Simulation summary

At the GFN1-xTB (tight binding) level, beta-Sn (space group I41/amd) shows a minimum optical phonon frequency ω_min at the Γ point (imaginary modes negative) of -53.05 cm⁻¹.

According to DFT-LDA, anatase TiO2 (at a pressure of 3 GPa) has a minimum optical phonon frequency ω_min at the Γ point (imaginary modes negative) of 157.0 cm⁻¹.